Calculated properties

Q: What does r2SCAN+rVV10 give for AuH5K7 (Cmcm)?
A: The nearest neighbours (K–H) is 2.71 Å and the nearest neighbours (K–Au) is 3.28 Å.

Task: estimate the r2SCAN result for Br2Cu4O12PbSe4 (C2/c).
Answer: nearest neighbours (Se–O) 1.68 Å, nearest neighbours (Cu–O) 1.91 Å, nearest neighbours (Pb–O) 2.62 Å and nearest neighbours (Cu–Br) 2.98 Å

Q: What does r2SCAN give for Pd3Bi2Se2 (C2/m)?
A: The nearest neighbours (Pd–Se) is 2.46 Å and the nearest neighbours (Pd–Bi) is 2.79 Å.

Q: What does r2SCAN+U+rVV10 give for RbV2Br8 (P-1)?
A: The nearest neighbours (V–Br) is 2.30 Å and the nearest neighbours (Rb–Br) is 3.47 Å.

Q: What does r2SCAN+rVV10 give for Am2CePo3 (Immm)?
A: The nearest neighbours (Am–Po) is 3.28 Å and the nearest neighbours (Ce–Po) is 3.29 Å.

Task: estimate the r2SCAN+rVV10 result for Tl3MnSn2Se6 (C2/m).
Answer: nearest neighbours (Mn–Se) 2.70 Å, nearest neighbours (Sn–Se) 2.77 Å and nearest neighbours (Tl–Se) 3.22 Å

Q: What does r2SCAN give for LuO7Rb3Si2 (P6_3/mmc)?
A: The nearest neighbours (Si–O) is 1.63 Å, the nearest neighbours (Lu–O) is 2.24 Å and the nearest neighbours (Rb–O) is 2.84 Å.

Task: estimate the r2SCAN result for CoFeS4 (P2_1/c).
Answer: nearest neighbours (S–S) 2.10 Å, nearest neighbours (Fe–S) 2.26 Å and nearest neighbours (Co–S) 2.31 Å

Task: estimate the r2SCAN+rVV10 result for BiDy2K3Te6 (C2/m).
Answer: nearest neighbours (Dy–Te) 3.09 Å, nearest neighbours (Bi–Te) 3.14 Å and nearest neighbours (K–Te) 3.46 Å

Q: What does r2SCAN give for CrWZr (Imma)?
A: The nearest neighbours (Cr–Cr) is 2.60 Å, the nearest neighbours (W–W) is 2.63 Å and the nearest neighbours (Zr–W) is 3.06 Å.

Task: estimate the r2SCAN result for TiPd9Te2 (P4/mmm).
Answer: nearest neighbours (Pd–Pd) 2.72 Å, nearest neighbours (Ti–Pd) 2.72 Å and nearest neighbours (Pd–Te) 2.82 Å

Q: What does r2SCAN+rVV10 give for C12H21CuN2Si (P-1)?
A: The nearest neighbours (H–C) is 1.08 Å, the nearest neighbours (C–C) is 1.39 Å, the nearest neighbours (N–C) is 1.40 Å, the nearest neighbours (N–Si) is 1.69 Å and the nearest neighbours (N–Cu) is 1.84 Å.

Task: estimate the r2SCAN result for Au3CoY4 (P4/mmm).
Answer: nearest neighbours (Y–Co) 3.00 Å and nearest neighbours (Y–Au) 3.09 Å

Task: estimate the r2SCAN+rVV10 result for CrCuP2S6 (P2_1/c).
Answer: nearest neighbours (P–S) 2.01 Å, nearest neighbours (Cu–S) 2.19 Å and nearest neighbours (Cr–S) 2.43 Å

Q: What does r2SCAN+rVV10 give for CsErSe3Zn (Cmcm)?
A: The nearest neighbours (Zn–Se) is 2.42 Å, the nearest neighbours (Er–Se) is 2.83 Å and the nearest neighbours (Cs–Se) is 3.60 Å.

Task: estimate the r2SCAN result for Gd4K2Na2Nb2O13 (C2/c).
Answer: nearest neighbours (Nb–O) 1.84 Å, nearest neighbours (Na–O) 2.26 Å, nearest neighbours (Gd–O) 2.32 Å and nearest neighbours (K–O) 2.79 Å